Computed values

## NaLiCl2 [Pmc21]
r2SCAN+rVV10 results
density: 1.74 g/cm³
cohesive energy: 3.40 eV/atom

## NaCl-type barium selenide
DFT (PBEsol) results
elastic constant C44: 15.57 GPa
Poisson's ratio (Hill average): 0.259
longitudinal speed of sound in a polycrystal: 3.737 km/s
transverse speed of sound in a polycrystal: 2.131 km/s
elastic Debye temperature: 215.1 K